## Rb3InGaP3 (P-6), element: In
r2SCAN+rVV10 results
main component Vzz of the indium EFG tensor: 28.45 10²¹ V/m²
EFG asymmetry parameter η at In: 0.00
CQ(¹¹⁵In): 531.07 MHz
highest ¹¹⁵In NQR frequency: 88.51 MHz